First-principles data

[r2SCAN+U] LaTixPd1−xO3 (x = 0.5) in Pnma, orthorhombic, configurationally random alloy: ⟨dNN(Ti–O)⟩ = 2.00 angstrom, ⟨dNN(Pd–O)⟩ = 2.25 angstrom
[r2SCAN+U] GdxDy1−xVO3 (x = 0.25) in Pnma, orthorhombic, configurationally random alloy: ⟨dNN(Gd–O)⟩ = 2.45 angstrom, ⟨dNN(Dy–O)⟩ = 2.42 angstrom